Task: estimate the DFT (r2SCAN) result for Th₂GeSi (space group Pmc2₁, no. 26).
Answer: total spin moment 0.00 μB per formula unit

Task: estimate the r²SCAN+U result for Lu₃Ti₄O₁₂ (lutetium titanium oxide) (space group Pnma, no. 62).
Answer: magnetic moment 0.00 μB/formula unit